Simulation summary

crystal  space group  case  functional  result
ZnSc2GeO6  R3  at 300 K  DFT-r2SCAN  cubic anharmonic force as a percentage of the harmonic force at classical thermal displacements 15; percent of heat-carrying phonon scattering due to four-phonon processes 12; percent of lattice heat conduction due to interband phonon tunneling 7
Mg2FeTaO6  R3  at 300 K  r²SCAN+U  cubic anharmonic force as a percentage of the harmonic force at classical thermal displacements 15; percent of heat-carrying phonon scattering due to four-phonon processes 4; percent of lattice heat conduction due to interband phonon tunneling 4
GeSi2Se6  C2/c  at 600 K  r²SCAN+rVV10  cubic anharmonic force as a percentage of the harmonic force at classical thermal displacements 23; percent of heat-carrying phonon scattering due to four-phonon processes 20; percent of lattice heat conduction due to interband phonon tunneling 20
PtFeNa<sub>4</sub>O<sub>6</sub>  C2, #5  evaluated at temperature T = 600 K  r²SCAN+U  cubic anharmonic force as a percentage of the harmonic force at classical thermal displacements 25; percent of heat-carrying phonon scattering due to four-phonon processes 12; percent of lattice heat conduction due to interband phonon tunneling 18
CaO<sub>2</sub>  Immm, #71  evaluated at temperature T = 300 K  DFT-r2SCAN  cubic anharmonic force as a percentage of the harmonic force at classical thermal displacements 23; percent of heat-carrying phonon scattering due to four-phonon processes 20; percent of lattice heat conduction due to interband phonon tunneling 2
GaMnLa<sub>3</sub>Se<sub>7</sub>  P6<sub>3</sub>, #173  evaluated at temperature T = 300 K  r²SCAN+rVV10  cubic anharmonic force as a percentage of the harmonic force at classical thermal displacements 19; percent of heat-carrying phonon scattering due to four-phonon processes 7; percent of lattice heat conduction due to interband phonon tunneling 17
BiBaF<sub>7</sub>  Pa-3, #205  evaluated at temperature T = 300 K  DFT-r2SCAN  cubic anharmonic force as a percentage of the harmonic force at classical thermal displacements 18; percent of heat-carrying phonon scattering due to four-phonon processes 15; percent of lattice heat conduction due to interband phonon tunneling 51
VSrTeO6  P312  for T = 600 K  DFT-r2SCAN  cubic anharmonic force as a percentage of the harmonic force at classical thermal displacements 21; percent of heat-carrying phonon scattering due to four-phonon processes 7; percent of lattice heat conduction due to interband phonon tunneling 27
Si<sub>2</sub>ON<sub>2</sub>  Cmc2<sub>1</sub>, #36  evaluated at temperature T = 300 K  DFT-r2SCAN  cubic anharmonic force as a percentage of the harmonic force at classical thermal displacements 11; percent of heat-carrying phonon scattering due to four-phonon processes 5; percent of lattice heat conduction due to interband phonon tunneling 0.00
perovskite GaDyO<sub>3</sub>  -  evaluated at temperature T = 300 K  DFT-r2SCAN  cubic anharmonic force as a percentage of the harmonic force at classical thermal displacements 14; percent of heat-carrying phonon scattering due to four-phonon processes 6; percent of lattice heat conduction due to interband phonon tunneling 7
ordered CuGaTe<sub>1.5</sub>S<sub>0.5</sub>  C2, #5  evaluated at temperature T = 600 K  r²SCAN+rVV10  cubic anharmonic force as a percentage of the harmonic force at classical thermal displacements 30; percent of heat-carrying phonon scattering due to four-phonon processes 23; percent of lattice heat conduction due to interband phonon tunneling 3
InSbS<sub>4</sub>  P2/m, #10  evaluated at temperature T = 600 K  r²SCAN+rVV10  cubic anharmonic force as a percentage of the harmonic force at classical thermal displacements 23; percent of heat-carrying phonon scattering due to four-phonon processes 9; percent of lattice heat conduction due to interband phonon tunneling 5
NaSi<sub>3</sub>BO<sub>8</sub>  P-1, #2  evaluated at temperature T = 600 K  DFT-r2SCAN  cubic anharmonic force as a percentage of the harmonic force at classical thermal displacements 18; percent of heat-carrying phonon scattering due to four-phonon processes 26; percent of lattice heat conduction due to interband phonon tunneling 42
BeAs<sub>2</sub>  P2<sub>1</sub>/c, #14  evaluated at temperature T = 600 K  DFT-r2SCAN  cubic anharmonic force as a percentage of the harmonic force at classical thermal displacements 20; percent of heat-carrying phonon scattering due to four-phonon processes 12; percent of lattice heat conduction due to interband phonon tunneling 1
Sc<sub>2</sub>Se<sub>3</sub>  Fddd, #70  evaluated at temperature T = 600 K  DFT-r2SCAN  cubic anharmonic force as a percentage of the harmonic force at classical thermal displacements 25; percent of heat-carrying phonon scattering due to four-phonon processes 7; percent of lattice heat conduction due to interband phonon tunneling 15
BiNbO4  Pnna  at 600 K  DFT-r2SCAN  cubic anharmonic force as a percentage of the harmonic force at classical thermal displacements 20; percent of heat-carrying phonon scattering due to four-phonon processes 21; percent of lattice heat conduction due to interband phonon tunneling 43
HfO<sub>2</sub>  P4<sub>2</sub>/nmc, #137  evaluated at temperature T = 300 K  DFT-r2SCAN  cubic anharmonic force as a percentage of the harmonic force at classical thermal displacements 12; percent of heat-carrying phonon scattering due to four-phonon processes 17; percent of lattice heat conduction due to interband phonon tunneling 12
Fe<sub>3</sub>B<sub>2</sub>O<sub>6</sub>  Pnnm, #58  evaluated at temperature T = 300 K  r²SCAN+U  cubic anharmonic force as a percentage of the harmonic force at classical thermal displacements 15; percent of heat-carrying phonon scattering due to four-phonon processes 6; percent of lattice heat conduction due to interband phonon tunneling 11
Na5Er4Si4O16F  I-4  at 300 K  DFT-r2SCAN  cubic anharmonic force as a percentage of the harmonic force at classical thermal displacements 14; percent of heat-carrying phonon scattering due to four-phonon processes 16; percent of lattice heat conduction due to interband phonon tunneling 28
tetragonal SiS2  I-42d  at 300 K  DFT-r2SCAN  cubic anharmonic force as a percentage of the harmonic force at classical thermal displacements 15; percent of heat-carrying phonon scattering due to four-phonon processes 10; percent of lattice heat conduction due to interband phonon tunneling 1
InSc<sub>3</sub>S<sub>6</sub>  R3, #146  evaluated at temperature T = 600 K  DFT-r2SCAN  cubic anharmonic force as a percentage of the harmonic force at classical thermal displacements 27; percent of heat-carrying phonon scattering due to four-phonon processes 12; percent of lattice heat conduction due to interband phonon tunneling 27
CaCu3O4  Pm-3n  at 300 K  DFT-r2SCAN  cubic anharmonic force as a percentage of the harmonic force at classical thermal displacements 19; percent of heat-carrying phonon scattering due to four-phonon processes 4; percent of lattice heat conduction due to interband phonon tunneling 4
IrSc<sub>2</sub>O<sub>6</sub>  P4<sub>2</sub>/mnm, #136  evaluated at temperature T = 600 K  DFT-r2SCAN  cubic anharmonic force as a percentage of the harmonic force at classical thermal displacements 21; percent of heat-carrying phonon scattering due to four-phonon processes 10; percent of lattice heat conduction due to interband phonon tunneling 9
AlLiB<sub>2</sub>O<sub>5</sub>  C2/c, #15  evaluated at temperature T = 300 K  DFT-r2SCAN  cubic anharmonic force as a percentage of the harmonic force at classical thermal displacements 13
In<sub>2</sub>ZnGeN<sub>4</sub>  I-42m, #121  evaluated at temperature T = 300 K  DFT-r2SCAN  cubic anharmonic force as a percentage of the harmonic force at classical thermal displacements 15; percent of heat-carrying phonon scattering due to four-phonon processes 4; percent of lattice heat conduction due to interband phonon tunneling 0.00
double perovskite CrFeLa<sub>2</sub>O<sub>6</sub>  P2<sub>1</sub>/c, #14  evaluated at temperature T = 300 K  r²SCAN+U  cubic anharmonic force as a percentage of the harmonic force at classical thermal displacements 14; percent of heat-carrying phonon scattering due to four-phonon processes 6; percent of lattice heat conduction due to interband phonon tunneling 10
MoGdN<sub>3</sub>  C2/c, #15  evaluated at temperature T = 300 K  DFT-r2SCAN  cubic anharmonic force as a percentage of the harmonic force at classical thermal displacements 13; percent of heat-carrying phonon scattering due to four-phonon processes 7; percent of lattice heat conduction due to interband phonon tunneling 6
RuCaO<sub>4</sub>  P-1, #2  evaluated at temperature T = 600 K  DFT-r2SCAN  cubic anharmonic force as a percentage of the harmonic force at classical thermal displacements 23; percent of heat-carrying phonon scattering due to four-phonon processes 12; percent of lattice heat conduction due to interband phonon tunneling 30
BiCu<sub>2</sub>O<sub>6</sub>As  Pnma, #62  evaluated at temperature T = 600 K  DFT-r2SCAN  cubic anharmonic force as a percentage of the harmonic force at classical thermal displacements 24; percent of heat-carrying phonon scattering due to four-phonon processes 25; percent of lattice heat conduction due to interband phonon tunneling 33
RuErSr<sub>2</sub>O<sub>6</sub>  P2<sub>1</sub>/c, #14  evaluated at temperature T = 300 K  DFT-r2SCAN  cubic anharmonic force as a percentage of the harmonic force at classical thermal displacements 15; percent of heat-carrying phonon scattering due to four-phonon processes 10; percent of lattice heat conduction due to interband phonon tunneling 12